Crystal & Space group & System & Theory & Remark & Result & expt. \\
\hline
K3Mg2Cl7 & I4/mmm & - & r²SCAN & - & enthalpy of formation -2.22 eV atom⁻¹ & - \\
Pt$_{6}$CuIn & P4/mmm & - & r²SCAN & - & density of states at the Fermi energy 0.98 per eV per atom & - \\
ScPt2Ga & I4/mmm & - & r²SCAN & - & per-atom electron population of the occupied Sc(3d) states 1.9; normalized first moment of the occupied Sc 3d projected density of states about E$_{F}$ -3.32 eV; per-atom electron population of the occupied Pt(5d) states 8.9; normalized first moment of the occupied Pt 5d projected density of states about E$_{F}$ -4.17 eV; per-atom electron population of the occupied Ga(4s) states 1.2; normalized first moment of the occupied Ga 4s projected density of states about E$_{F}$ -7.52 eV & - \\
YHBrI & P63mc & - & G0W0+BSE & - & lowest direct exciton binding energy 0.424 eV; refractive index at 589 nm including excitonic effects 2.249 & - \\
In$_{6}$AlSb$_{7}$ & R3 & point defect Al$_\text{In}^{0}$ (site 2 of 2), 42-atom cell & r2SCANh & - & theoretical width of the largest electronic gap close to E$_{F}$ 0.811 eV; theoretical energy gap between occupied and unoccupied states 0.811 eV & - \\
MgSnBr$_{6}$ & R$\bar{3}$ & +3% biaxial strain in the (0001) plane, other dimensions held & evGW@r2SCAN & - & theoretical band gap 3.48 eV & - \\
Ba2SrGa2As4 & C2/m & - & HSE06 + spin-orbit coupling & - & intrinsic thermopower at 300 K -287 μV/K; intrinsic thermopower at 600 K -162 μV/K; intrinsic thermopower at 900 K -124 μV/K & - \\
Cr$_{6}$SnPb & Pm$\bar{3}$ & - & r²SCAN & doubtful & mean nearest-neighbour distance 2.363 Å & - \\
B3 ZnO & - & +2.4% uniaxial strain along [001], other dimensions held & PBEsol0 & - & theoretical minimum vertical band gap 2.993 eV; E$_{strain}$ 3.876 meV atom⁻¹; uniaxial stress (tension positive) 4.428 GPa & unstrained ZnO (zinc blende, F-43m): band gap 3.27 eV \\
Cd5SSe4 & I-4m2 & - & SOGGA & - & enthalpy of formation -0.52 eV atom⁻¹ & - \\
Mg$_{2}$AuNi & P4/mmm & - & PET-OMat-S (machine-learned potential) & - & atomic volume 16.0 Å3/atom & - \\
TlVTeO6 & P312 & - & r²SCAN & - & r2SCAN E$_{g}$ w/o SOC 0.49 eV & - \\
AcCO & C2/m & - & r²SCAN & - & average volume of actinium atoms by Bader partitioning 23.2 Å3; average volume of carbon atoms by Bader partitioning 18.2 Å3; average volume of oxygen atoms by Bader partitioning 16.4 Å3 & - \\
SrCuSeF & P4/nmm & point defect V$_\text{F}$, in the growth that favours it most & r2SCAN with HSE06 band edges & - & formation energy at the VBM for charge state +1 0.81 eV; formation energy at the VBM for charge state 0 2.48 eV; formation energy at the VBM for charge state -1 5.47 eV & - \\
Zn$_{4}$(P$_{2}$S$_{6}$)$_{3}$ & C2/m & at 300 K & r2SCAN+rVV10 & - & upper cut-off frequency enclosing 50% of the integrated spectral thermal conductivity κ(ω) 33 1/cm; upper cut-off frequency enclosing 90% of the integrated spectral thermal conductivity κ(ω) 73 1/cm & - \\
melt-quenched amorphous Ta$_{0.2857}$O$_{0.7143}$ & - & point defect S$_\text{O}$ & HSE06 & this method missed its lab check; a learned potential made the glass & site-to-site standard deviation of the vertical transition level (+1 → 0) relative to the valence band maximum 0.34 eV; site-to-site standard deviation of the vertical transition level (0 → +1) relative to the valence band maximum 0.26 eV; site-to-site standard deviation of the vertical transition level (-1 → 0) relative to the valence band maximum 0.31 eV & - \\
YPt2Zn & Pnma & - & r²SCAN & - & theoretical E$_{gap}$ with SO coupling 0.00 eV & - \\
Sr$_{2}$RhAl$_{3}$ & P6$_{3}$/mmc & - & r²SCAN & - & ⟨q$_{Bader}$⟩(Sr) 1.23 e; ⟨q$_{Bader}$⟩(Rh) -2.50 e; ⟨q$_{Bader}$⟩(Al) 0.01 e & - \\
monoclinic HfO$_{2}$ & P2$_{1}$/c & point defect N$_\text{i}$ & HSE06 & N_i(-3) can rearrange into a lower defect; the host may rearrange around N_i(-3); N_i can rearrange into a lower defect & metastable (−2/−3) triple acceptor level above the valence band 3.04 eV; metastable (−2/−3) triple acceptor level below the conduction band 2.65 eV & - \\
MgNb$_{4}$VO$_{12}$ & P1 & - & HSE06 & - & magnitude of the largest V magnetic moment within atomic spheres 2.04 μ_B & - \\
Ti$_{4}$MnCu$_{4}$In$_{2}$ & I4mm & - & a learned potential, on a structure that the potential relaxed and DFT didn't & - & volume of the MLFF-optimized structure without DFT optimization 15.32 Å3/atom; ΔE$_{f}$ with both energy and relaxation from an ML potential instead of DFT -0.095 eV atom⁻¹; energy relative to competing phases from a machine-learning potential, on a geometry optimized with the potential but not with DFT 88 meV atom⁻¹ & - \\
Ag$_{3}$(AsO$_{4}$)$_{2}$ & P$\bar{1}$ & - & r²SCAN & - & density of states at the Fermi energy 0.16 per eV per atom & - \\
La2RuN3 & Immm & - & r²SCAN & - & elastic shear modulus 84.1 GPa; modulus of elasticity 214 GPa; Poisson's ratio (μ) 0.27; theoretical density 7.49 g cm⁻³; bulk modulus (K) 153 GPa; universal anisotropy factor A$_{U}$ 0.44 & - \\
Cd$_{7}$S$_{5}$SeTe & R3m & - & MACE-MPA-0 (machine-learned potential) & - & lowest Γ-point phonon frequency excluding acoustic modes (imaginary reported as negative) 26.72 1/cm & - \\